First-principles data

LiRb5O2Te in P4/mmm, H interstitial, in the growth that favours it most
functional: r2SCAN+rVV10 with HSE06 band edges
formation energy at the VBM for charge state +1: -0.92 eV
formation energy at the VBM for charge state -1: 2.48 eV

TiZrBa2O6 in Fm-3m, Al at the Zr position, in the growth that favours it most
functional: r2SCAN with HSE06 band edges
formation energy at the VBM for charge state -1: 2.64 eV

SnAg2Se3 in Imm2, Sn-on-Se antisite defect, site 2b at 0 0.5 0.27, in the growth that favours it most
functional: r2SCAN+rVV10 with HSE06 band edges
formation energy at the VBM for charge state +1: 2.23 eV
formation energy at the VBM for charge state 0: 1.84 eV
formation energy at the VBM for charge state -1: 2.45 eV
formation energy at the VBM for charge state -2: 2.93 eV

InSbO4 in P21/c, Sb-on-In antisite defect, in the growth that favours it most
functional: r2SCAN with HSE06 band edges
remark: further charges may be stable
formation energy at the VBM for charge state +2: -4.81 eV
formation energy at the VBM for charge state +1: -2.17 eV